| compound | symmetry | method | net moment [μB/formula unit] |
|---|---|---|---|
| Ca$_3$SeS$_2$ | I4/mmm, #139 | HSEsol | 0.00 |